Calculated properties

Q: What does PBEsol give for CaGe4Ir4Sr in No. 65?
A: The cell volume V is 362.2 Å³, the number of formula units Z is 2 and the volume per atom is 18.11 Å³.

Q: What does r2SCAN give for Al2Fe3Ge in No. 194?
A: The unit-cell volume is 157.0 Å³ and the number of atoms in the cell is 12.

Task: estimate the PET-OMat-S (machine-learned potential) result for CaPd4In2 in I4/mcm.
Answer: unit-cell volume (28 atoms) 567.4 Å³

Task: estimate the PBEsol result for NiPdSi in No. 189.
Answer: unit-cell volume 110.8 Å³, number of formula units Z 3 and volume per atom 12.31 Å³

Q: What does PET-OMat-S (machine-learned potential) give for Pb4Pt in No. 68?
A: The volume of the conventional unit cell is 579.9 Å³ and the number of atoms in the cell is 20.

Q: What does PET-OMat-S (machine-learned potential) give for AsCa2K2P in No. 115?
A: The conventional cell volume is 194.2 Å³, the number of atoms in the cell is 6 and the volume per atom is 32.37 Å³.

Task: estimate the r2SCAN+D3(BJ) result for AlAs5Ga4 in No. 44.
Answer: unit cell volume (20 atoms) 449.1 Å³ and volume per atom 22.46 Å³

Task: estimate the r2SCAN result for Mg3HgS4 in P-43m.
Answer: unit cell volume 187.5 Å³ and number of atoms in the cell 8

Task: estimate the PW91 result for CoInO3 in No. 194.
Answer: volume of the unit cell (10 atoms) 115.5 Å³ and volume per atom 11.55 Å³

Q: What does PBEsol give for Br3Cu2 in No. 167?
A: The unit cell volume (hexagonal axes) is 623.5 Å³ and the number of atoms in the cell is 30.

Q: What does PBE give for HfMoN2 in No. 187?
A: The volume of the conventional unit cell is 43.48 Å³, the number of formula units Z is 1 and the volume per atom is 10.87 Å³.

Task: estimate the PET-OMAD-S (machine-learned potential) result for Al2GaInP2Sb2 in No. 8.
Answer: conventional cell volume 407.5 Å³ and number of atoms in the cell 16